Within r²SCAN+SOC, Cs3K2AgSb2 (R-3m) is found to have a unit-cell volume (hexagonal axes) of 1004 Å³ and a number of formula units Z of 3.

RbNa2Sc3Se6 (Cm) was studied in PET-OMat-S (machine-learned potential), where its unit-cell volume (Z = 2) equals 613.1 Å³.

LuZn3PAs2 (P-6m2) was studied in PET-MAD-S 1.6 (machine-learned potential), where its unit cell volume equals 173.4 Å³ and its number of formula units Z equals 1.

Ta2ZnC (P6_3/mmc) was studied in r2SCAN, where its unit cell volume (8 atoms) equals 113.8 Å³.

cesium lead trifluoride (R3c) was studied in r2SCAN, where its volume of the conventional unit cell (hexagonal axes) equals 662.7 Å³ and its number of formula units Z equals 6.

Within SevenNet-l3i5 (machine-learned potential), Cs2CaSnO4 (P1) is found to have a cell volume of 436.5 Å³ and a number of formula units Z of 3.

Within r2SCAN, Rh7Co (Fm-3m) (remark: not the ground state) is found to have a cell volume V of 432.0 Å³, a number of atoms in the cell of 32 and a volume per atom of 13.50 Å³.

Within r2SCAN, YAgS2 (P3m1) is found to have a unit cell volume of 93.44 Å³, a number of atoms in the cell of 4 and a volume per atom of 23.36 Å³.

Cd2SnO4 (Pbam) was studied in PBEsol, where its cell volume (14 atoms) equals 178.4 Å³ and its volume per atom equals 12.74 Å³.

Within r²SCANh, rock-salt NaCl is found to have a unit-cell volume (Z = 4) of 176.2 Å³ and a volume per atom of 22.02 Å³.

Within SCAN, CrAl2 (P6/mmm) is found to have a volume of the conventional unit cell (3 atoms) of 40.29 Å³.

InGe2Te3 (Immm) was studied in PBEsol, where its conventional cell volume (12 atoms) equals 322.8 Å³.

Within PET-MAD-S 1.6 (machine-learned potential), ScInYGaN4 (P2/m) is found to have a cell volume V (Z = 1) of 97.58 Å³.

Within BEEF-vdW, Al6MoWCo4 (I4/mmm) (remark: doubtful) is found to have a unit cell volume of 309.6 Å³, a number of atoms in the cell of 24 and a volume per atom of 12.90 Å³.

Hf5Bi4 (I4/m) was studied in r2SCAN, where its volume of the conventional unit cell (18 atoms) equals 471.5 Å³ and its volume per atom equals 26.19 Å³.

Within PBEsol, W2TiSiC4 (P3m1) is found to have a unit cell volume (Z = 1) of 96.56 Å³.

BeZn2Te3 (Imm2) was studied in r2SCAN, where its unit cell volume (12 atoms) equals 317.6 Å³ and its volume per atom equals 26.47 Å³.

Within r²SCAN+rVV10, C6H16GaNO (P21) is found to have a unit cell volume (50 atoms) of 419.0 Å³ and a volume per atom of 8.380 Å³.

Within r²SCAN+rVV10, Fe2CoIr (P4/mmm) is found to have a unit cell volume (8 atoms) of 98.88 Å³.

Within r²SCAN+rVV10, rock-salt sodium bromide is found to have a cell volume V of 205.0 Å³ and a number of formula units Z of 4.

Within optB88-vdW, Ta7Cr (Cmmm) is found to have a cell volume V of 278.0 Å³ and a number of formula units Z of 2.

Within LDA, HfIrCoAl (F-43m) is found to have a unit cell volume (Z = 4) of 226.2 Å³.

Within MACE-MPA-0 (machine-learned potential), Pb2HfTiO6 (P4mm) is found to have a unit cell volume of 139.6 Å³, a number of atoms in the cell of 10 and a volume per atom of 13.96 Å³.

PbPdO3 (Fd-3m) was studied in PBEsol, where its conventional cell volume (80 atoms) equals 1071 Å³.

Sn2Ge5C (Cmm2) was studied in OFR2, where its unit cell volume equals 352.7 Å³, its number of atoms in the cell equals 16 and its volume per atom equals 22.04 Å³.

cubic lutetium dihydride was studied in vdW-DF2, where its unit cell volume (Z = 4) equals 133.2 Å³ and its volume per atom equals 11.10 Å³.

Within SevenNet-0 (machine-learned potential), C15 CaAl2 (Fd-3m) is found to have a volume of the unit cell (Z = 8) of 515.8 Å³ and a volume per atom of 21.49 Å³.

Within HISS, MgRuIn (Amm2) is found to have a cell volume V (12 atoms) of 200.3 Å³.

Within HSE06, Lu2GaAlO6 (P2_1/c) is found to have a cell volume of 206.2 Å³ and a number of formula units Z of 2.

Sc4GaGeC2 (P-6m2) was studied in PBEsol, where its volume of the conventional unit cell equals 132.2 Å³ and its number of atoms in the cell equals 8.

Hf3Ta3Al6C10 (P-3m1) was studied in PET-OMat-S (machine-learned potential), where its unit cell volume (Z = 1) equals 256.0 Å³.

LaY2BiTa2O12 (P2/c) was studied in r2SCAN, where its unit cell volume equals 472.0 Å³ and its number of formula units Z equals 2.